- RbReO3S (P21/c): r²SCAN dE_g/dP -49.6 meV/GPa, calculated band-gap deformation potential dE_g/d ln V 0.72 eV, calculated rate of change of the minimum vertical gap with the natural logarithm of volume 0.72 eV, bulk modulus −V(∂P/∂V) 14.6 GPa
- Fe4O4(AsO4)3 (P-43m): r2SCAN+U dE_g/dP 11.3 meV/GPa, calculated band-gap deformation potential dE_g/d ln V -0.48 eV, calculated rate of change of the minimum vertical gap with the natural logarithm of volume -0.57 eV, fractional change in magnetic moment per fractional change in volume 0.24, bulk modulus −V(∂P/∂V) 42.3 GPa